{"compound": "AlSb(001) with a NiGe overlayer", "method": "r2SCAN with HSE06 band edges", "remark": "this method failed a lab check: a barrier's change between two contacts on one III–V crystal; this method failed a lab check: a barrier's change between two nitrides or other such compounds on Si or Ge", "Schottky barrier height for electrons [eV]": 0.98, "Schottky barrier height for holes [eV]": 0.59}
{"compound": "KPuTiO6", "space_group": "#163", "method": "r2SCAN+U", "mean atomic volume [Å3/atom]": 16}
{"compound": "CuInCl4", "space_group": "#12", "method": "optB88-vdW", "remark": "without LO-TO splitting", "highest phonon wavenumber at q = 0 (without LO–TO splitting) [cm-1]": 279}
{"compound": "PdSi2", "space_group": "#225", "method": "r2SCAN meta-GGA", "theoretical density [g/cm3]": 5.626, "average nearest-neighbour interatomic distance [Å]": 2.498, "a-axis lattice constant [Å]": 5.768, "avg. NN distance at the Si site (4 neighbors) [Å]": 2.498}
{"compound": "Ca3Cu2Ge4", "space_group": "#12", "method": "r2SCAN meta-GGA", "unscreened plasma frequency [eV]": 3.62, "rms electron group velocity at E_F [×10⁵ m/s]": 5.28, "ρ_0 × λ [×10⁻¹⁶ Ω m²]": 22.1, "ω_p,min [eV]": 2.26, "Drude plasma energy (maximum over directions) [eV]": 4.22, "resistivity × MFP along the best axis [×10⁻¹⁶ Ω m²]": 15.8}
{"compound": "Ca6Se3TeS2", "space_group": "C2/m", "method": "r2SCAN meta-GGA", "ε_s": 12}
{"compound": "Ca3VN3", "space_group": "#63", "system": "O on the N site, site 8g at 0.19 0.62 0.25", "method": "HSE06 hybrid DFT", "(0/+1) defect level above the top of the valence band [eV]": 1.30, "(0/+1) defect level below the bottom of the conduction band [eV]": 0.59}
{"compound": "double perovskite strontium aluminum niobate", "system": "+2.25% biaxial strain in the (111) plane", "method": "HSE06+BSE", "E_b^exc of the direct-exciton ground state [eV]": 0.679, "refractive index at 589 nm including excitonic effects": 2.191}